| compound | space group | method | offset of the lowest direct gap above the band gap calculated with DD-RSH-CAM [eV] |
|---|---|---|---|
| K6BiH2I | Fm-3m | DD-RSH-CAM with spin-orbit coupling | 0.00 |